Calculated properties

With r2SCAN meta-GGA, we obtain for Ga3N2 (#164) a volume of the conventional unit cell of 130.5 Å³ and a number of atoms in the cell of 10. With PBEsol+U, we obtain for Ag2ZnSiSTe3 (Cm) a conventional cell volume (16 atoms) of 423.4 Å³. Calculations on Ni5PtFe2 (#47) with PET-OMat-S (machine-learned potential) yield a conventional cell volume of 93.82 Å³ and a number of formula units Z of 1. Calculations on HgSiN2 (#156) with r2SCAN meta-GGA yield a unit cell volume of 49.24 Å³, a number of atoms in the cell of 4 and a volume per atom of 12.31 Å³.